- Cs2Co3ScF12 (space group P-1): r2SCAN+U magnetisation μ0M 0.16 T
- Y3PtSi3 (space group Imm2): r2SCAN magnetisation μ0M 0.020 T, spin polarization at the Fermi level 8 %
- Ti4Co9 (space group R-3m): r2SCAN magnetisation μ0M 0.79 T, spin polarization at the Fermi level -20 %
- CrNi12Al3 (space group P4/mmm): r2SCAN magnetisation μ0M 0.038 T, spin polarization at the Fermi level -73 %